First-principles data

orthorhombic palladium monosilicide, (012) face by r2SCAN meta-GGA => electron work function 4.64 eV
ordered Mg<sub>0.125</sub>Zn<sub>0.875</sub>Se (F-43m), magnesium vacancy (VMg) by HSE06 hybrid DFT (remark: further charges may be stable) => emission FWHM at 300 K for electron capture in charge state -1 0.31 eV
CaPdAgGe2 (I-4m2) by r2SCAN meta-GGA => bare plasma frequency ω<sub>pl</sub> 5.28 eV, RMS Fermi velocity 6.99 ×10⁵ m/s, resistivity–mean free path product (ρλ) 13.3 ×10⁻¹⁶ Ω m², minimum plasma frequency 4.79 eV, maximum plasma frequency 6.14 eV, resistivity–mean free path product along the best axis 10.6 ×10⁻¹⁶ Ω m²
Au<sub>2</sub>SiS<sub>3</sub> (P2<sub>1</sub>/c) by r²SCAN+rVV10 => ρ 5.80 g/cm^3, energy of cohesion 3.93 eV/atom
triclinic AgMnF6 (P-1) by r²SCAN+U => formation energy -2.08 eV/atom
lanthanum scandium sulfide (LaScS<sub>3</sub>) (Pnma) by r2SCAN meta-GGA => 5d orbital population per La atom (occupied states) 1.7, 4f orbital population per La atom (occupied states) 0.2, centroid of the occupied La 4f PDOS (E<sub>VBM</sub> = 0) -2.09 eV, 3d orbital population per Sc atom (occupied states) 1.6, 3p orbital population per S atom (occupied states) 4.7, centroid of the occupied S 3p PDOS (E<sub>VBM</sub> = 0) -2.72 eV
tungsten trioxide (P-42<sub>1</sub>m), under biaxial strain of +0.75% in the (001) plane by WC => calculated E<sub>g</sub> (direct) 1.149 eV; vs measured: unstrained WO3 (P21/c): smallest direct gap = 3.5 eV (direct optical gap, photoelectrochemical)
barium bismuth tantalum oxide (Ba<sub>2</sub>BiTaO<sub>6</sub>) (C2/m), under biaxial strain of +1.5% in the (010) plane by DFT (PBEsol) (remark: doubtful) => m<sub>h</sub>* (harmonic average over directions) 0.436 m_0